Calculated properties

1. cubic Zn20Cu2Zr in Fd-3m, cubic: r2SCAN electrons per atom (filled shells, Zr 4d) 4.1, band centre from the Fermi level (filled shells, Zr 4d) -1.87 eV, electrons per atom (filled shells, Cu 3d) 9.8, band centre from the Fermi level (filled shells, Cu 3d) -3.97 eV, electrons per atom (filled shells, Zn 3d) 10, band centre from the Fermi level (filled shells, Zn 3d) -7.82 eV